monoclinic intermetallic Au2AgCuIn2 [No. 5]; DFT-HSE06; volume of the unit cell 223.8 Å³; number of formula units Z 2
cubic rubidium calcium chloride; SCAN; unit cell volume 154.2 Å³; number of atoms in the cell 5; volume per atom 30.84 Å³
cubic intermetallic Co3Pt [No. 221]; DFT-r2SCAN; volume of the unit cell 48.84 Å³; number of atoms in the cell 4
orthorhombic Ag2InGaTe4 (silver indium gallium telluride) [No. 42]; PET-OMat-S (machine-learned potential); conventional cell volume 1068 Å³; number of atoms in the cell 32
CaB4O7 [Pmn21]; DFT-HSE06; cell volume V 193.9 Å³; number of formula units Z 2; volume per atom 8.080 Å³
Sr2RuNbO6 [P4/mmm]; DFT-PBEsol; unit cell volume 124.5 Å³; number of atoms in the cell 10
trigonal MgZn2Se3 (magnesium zinc selenide) [No. 156]; rSCAN; unit cell volume (Z = 1) 142.8 Å³
tetragonal LiNSr2Te [No. 123]; DFT-r2SCAN; volume of the conventional unit cell 119.4 Å³; number of atoms in the cell 5
tetragonal intermetallic ZrIn2Ga [No. 139]; PET-OMAD-S (machine-learned potential); cell volume V 161.1 Å³; number of atoms in the cell 8
tetragonal intermetallic TaPt [No. 129]; PET-OMat-S (machine-learned potential); unit cell volume 67.84 Å³; number of formula units Z 2; volume per atom 16.96 Å³
tetragonal intermetallic NiPt9Cu2 [No. 123]; DFT-r2SCAN; unit cell volume 172.6 Å³; number of atoms in the cell 12; volume per atom 14.38 Å³
vulcanite copper monotelluride [No. 59]; r2SCAN+rVV10; unit cell volume 90.84 Å³; number of formula units Z 2
orthorhombic Al2AsIn2P3 [No. 35]; DFT-r2SCAN; volume of the conventional unit cell (16 atoms) 377.0 Å³
hexagonal InSnCrH6 (indium tin chromium hydride) [No. 187]; r2SCAN+rVV10; unit cell volume 102.0 Å³; number of atoms in the cell 9; volume per atom 11.34 Å³
tetragonal FH4Na4Rh [No. 87]; DFT-r2SCAN; volume of the unit cell 282.4 Å³; number of formula units Z 2; volume per atom 14.12 Å³
tetragonal intermetallic MgRhCd [No. 107]; DFT-r2SCAN; unit cell volume (6 atoms) 101.6 Å³; volume per atom 16.94 Å³
orthorhombic Hf4Ni4BiSb3 (hafnium nickel bismuth antimonide) [No. 42]; rVV10; volume of the conventional unit cell (48 atoms) 1050 Å³
tetragonal BCLuNi [No. 129]; DFT-PBE; unit cell volume (Z = 2) 92.29 Å³
YCu8Ag3 [R3m]; DFT-r2SCAN; cell volume V (hexagonal axes, Z = 3) 512.6 Å³
hexagonal Sr2Pt6Ge3 (strontium platinum germanide) [No. 189]; DFT-r2SCAN; cell volume V (11 atoms) 212.1 Å³; volume per atom 19.28 Å³
tetragonal SrFe2S4 (strontium iron sulfide) [No. 97]; DFT-r2SCAN; volume of the conventional unit cell 320.5 Å³; number of formula units Z 2
trigonal GeSiTe3 [No. 162]; DFT-r2SCAN; volume of the conventional unit cell 302.7 Å³; number of formula units Z 2
orthorhombic intermetallic PtAgMg [No. 74]; MACE-MPA-0 (machine-learned potential); conventional cell volume (12 atoms) 222.6 Å³
monoclinic GaMnO8P2 [No. 5]; BEEF-vdW; conventional cell volume (24 atoms) 345.7 Å³; volume per atom 14.40 Å³